First-principles data

r2SCAN predicts that Pa2RhC2 in I4/mmm has a ΔE_hull of 0.0 meV atom⁻¹, an atomisation energy per atom of 7.39 eV/atom, a DOS(EF) of 0.52 per eV per atom, an unenhanced Sommerfeld coefficient γ of 6.10 mJ/(mol K²), a mass per unit volume of 12.36 g cm⁻³ and a formation energy with SOC of -0.748 eV/atom.

In experiments on Ti0.5Nb0.5 (alloy, Im-3m), the Sommerfeld coefficient is 10.66 mJ/(mol K²) (normal state, low-temperature specific heat). r2SCAN gives TiNb in P21/m a ΔE_hull of 48 meV atom⁻¹, an atomisation energy per atom of 5.51 eV/atom, a DOS(EF) of 1.43 per eV per atom, an unenhanced Sommerfeld coefficient γ of 6.72 mJ/(mol K²) and a mass per unit volume of 6.65 g cm⁻³.